First-principles data

crystal; symmetry; method; result
La₃P; Pnma; r²SCAN+rVV10; "mean Bader charge (La) 0.60 e; mean Bader charge (P) -1.81 e"
CH₈N₄O₄S; P-1; r²SCAN+rVV10; "mean Bader charge (C) 1.82 e; mean Bader charge (H) 0.52 e; mean Bader charge (O) -1.42 e; mean Bader charge (N) -1.10 e; mean Bader charge (S) 4.05 e"